At the DFT-r2SCAN level, TiBaTeO6 in P312, #149 (calculated at 600 K) shows an intragranular κ_lat along the a axis (grain size 100 nm) of 2.6 W/(m K), an intragranular κ_lat along the b axis (grain size 100 nm) of 2.6 W/(m K) and an intragrain lattice thermal conductivity along c for a grain size of 100 nm of 1.4 W/(m K).
At the rev-vdW-DF2 level, Pb5GeO8 in P-1, #2 (fixed SnPb5O8 cell) shows an optical transition energy (median) of 4.882 eV.
According to r²SCAN+U, the olivine iron phosphate (101) surface (2 O termination above O) has a Fe magnetic moment (topmost sites, within atomic spheres) of 3.87 Bohr magnetons.
At the r²SCAN+rVV10 level, C13H15IO4 in P1, #1 shows a hole mass 16° off the (010) normal of 6.5 m0, a hole effective mass at 16 degrees from the crystallographic a direction of 15 m0 and a hole effective mass along [001] of 47 m0.